Simulation summary

With PBEsol, we obtain for hcp aluminium (space group P6_3/mmc) a unit cell volume (2 atoms) of 32.56 Å³ and a volume per atom of 16.28 Å³. Calculations on PbCdSeTe (space group Amm2) with SevenNet-l3i5 (machine-learned potential) yield a unit cell volume of 246.1 Å³ and a number of formula units Z of 2. Calculations on YTiVIr2 (space group F222) with HSE12s yield a unit cell volume (Z = 4) of 365.1 Å³. With r²SCAN+U, we obtain for Fe2CrRuO6 (space group R3) a unit cell volume (hexagonal axes, Z = 3) of 306.6 Å³. With r²SCAN, we obtain for A15 Nb3Ga (space group Pm-3n) a unit cell volume of 137.7 Å³ and a number of atoms in the cell of 8. Calculations on AgScS2 (space group I-42d) with PET-MAD-S 1.6 (machine-learned potential) yield a unit cell volume (Z = 4) of 387.1 Å³. With r²SCAN, we obtain for AgCoF6 (space group P-1) a unit cell volume (8 atoms) of 97.36 Å³. Calculations on 1T-palladium diselenide (space group P-3m1) with rVV10 yield a unit cell volume (3 atoms) of 63.22 Å³. Calculations on Ta2V2CrMn (space group P4mm) with r²SCAN yield a unit cell volume of 84.25 Å³ and a number of formula units Z of 1. Calculations on CuAgHgSnS4 (space group I-4) with HSE06 yield a unit cell volume (16 atoms) of 370.1 Å³. With r²SCAN, we obtain for ThZn2 (space group P6/mmm) a unit cell volume (Z = 1) of 64.39 Å³. Calculations on Cd3HgSTeSe2 (space group Cm) with PET-OMat-S+D3(BJ) (machine-learned potential) yield a unit cell volume (16 atoms) of 469.8 Å³. Calculations on fergusonite samarium orthoniobate with RPBE yield a unit cell volume of 331.7 Å³ and a number of atoms in the cell of 24. Calculations on Ca2TaSnO6 (space group P4/mmm) with PBE yield a unit cell volume (10 atoms) of 137.5 Å³. Calculations on In3BAs4 (space group R3m) with PBE yield a unit cell volume (hexagonal axes, 24 atoms) of 624.9 Å³. With r²SCAN, we obtain for CaZn2O3 (space group Immm) a unit cell volume (Z = 2) of 138.0 Å³. Calculations on CsTiO6I (space group P312) with PBEsol yield a unit cell volume of 156.1 Å³ and a number of atoms in the cell of 9. With PET-OMat-S (machine-learned potential), we obtain for Pt5PdGe3 (space group Amm2) a unit cell volume (Z = 2) of 284.4 Å³. With r²SCAN, we obtain for Li2MgZrO4 (space group I-4m2) a unit cell volume (Z = 2) of 158.2 Å³. Calculations on LiZn2GaSe4 (space group I-42m) with HISS yield a unit cell volume of 364.3 Å³ and a number of atoms in the cell of 16. With MACE-MPA-0 (machine-learned potential), we obtain for TaTiSi2 (space group Cmmm) a unit cell volume (8 atoms) of 121.1 Å³. With vdW-DF, we obtain for Ba2SrHfTi2O9 (space group Cmmm) a unit cell volume of 414.5 Å³ and a number of formula units Z of 2. Calculations on Ag2CuSn (space group Pm) with MACE-MPA-0 (machine-learned potential) yield a unit cell volume of 142.5 Å³ and a number of formula units Z of 2. Calculations on SrGaSbO (space group P63mc) with r²SCAN yield a unit cell volume of 189.8 Å³, a number of formula units Z of 2 and a volume per atom of 23.73 Å³. With r²SCAN, we obtain for Pb5S2Se2Te (space group I-4m2) a unit cell volume (20 atoms) of 700.1 Å³. Calculations on ZrTi3O8 (space group P2/m) with SevenNet-l3i5+D3(BJ) (machine-learned potential) yield a unit cell volume (12 atoms) of 133.8 Å³. Calculations on Ba2Pd3P (space group Pmm2) with PBEsol yield a unit cell volume (Z = 1) of 146.0 Å³ and a volume per atom of 24.34 Å³. Calculations on Ti3S4Te2 (space group C2/m) with HSE06+D3(BJ) yield a unit cell volume of 377.4 Å³, a number of atoms in the cell of 18 and a volume per atom of 20.97 Å³. Calculations on Mg3Ir2RhAl3 (space group P-62m) with HSE06 yield a unit cell volume (9 atoms) of 138.4 Å³. Calculations on PbSb2O6 (space group P-31m) with LDA yield a unit cell volume (Z = 1) of 126.7 Å³. With r²SCAN+rVV10, we obtain for As2TeS2 (space group C2/m) a unit cell volume (Z = 4) of 493.6 Å³. With r²SCAN+rVV10, we obtain for Li2GeTeO6 (space group R3) a unit cell volume (hexagonal axes, 30 atoms) of 306.3 Å³.